Computed values

K2Au2P2Se6 [C2/m] by r2SCAN+rVV10 -> elastic constant (C11) 36.4 GPa, elastic constant (C12) 15.9 GPa, elastic constant (C13) 12.9 GPa, elastic constant (C22) 47.0 GPa, elastic constant (C23) 6.3 GPa, elastic constant (C33) 81.1 GPa